Q: What does GGA-PBEsol give for Sr2CaNBi (P4/mmm) (remark: doubtful: the cell and its end members may not have kept one structure)?
A: The excess enthalpy over a mechanical mixture of Pm-3m Ca3NBi and Pm-3m Sr3NBi is 13.32 meV atom⁻¹.